First-principles data

When tetragonal BaRuAs in #129 is calculated with r2SCAN meta-GGA, the unit cell volume (Z = 2) is 175.2 Å³ and the volume per atom is 29.19 Å³. We ran SevenNet-l3i5+D3(BJ) (machine-learned potential) on orthorhombic BaZrSn₂O₇ in #74 and found that its unit cell volume (44 atoms) is 602.1 Å³.